DFT results

1. CsTlPbBi2 (I-4m2): r2SCAN+rVV10 shortest Bi–Bi distance 3.11 Å, shortest Pb–Bi distance 3.24 Å, shortest Tl–Bi distance 3.24 Å, shortest Cs–Bi distance 4.12 Å